Calculated properties

crystal & symmetry & theory & unit cell volume [Å³] & number of atoms in the cell \\
\hline
orthorhombic Sr2GaGeTe5 & #36 & r2SCAN+rVV10 & 1138 & 36 \\